Computed values

tetragonal Sn2GeSi in I-42d, #122; HSE06; lattice thermal conductivity κ_a at room temperature (Boltzmann transport, HSE06 hybrid functional): 62.94 W/mK; κ_ph,b (300 K, HSE06 BTE): 62.94 W/mK; κ_L,c (300 K, BTE, HSE06): 59.80 W/mK; MFP below which phonons contribute 50% of κ_lat at room temperature (HSE06, BTE): 2159.4 nm; κ_L,avg (300 K, isotopically pure, BTE, HSE06): 70.47 W/mK; four-phonon scattering fraction for heat-carrying phonons at room temperature (BTE, HSE06): 19.5 %
trigonal LaYAg2Sn2 in P3m1, #156; r2SCAN; absorptive part of the interband relative permittivity at 0.5 eV: 4.1; absorptive part of the interband relative permittivity at 0.75 eV: 15; absorptive part of the interband relative permittivity at 1 eV: 13; absorptive part of the interband relative permittivity at 1.25 eV: 18; absorptive part of the interband relative permittivity at 1.5 eV: 31; absorptive part of the interband relative permittivity at 2 eV: 23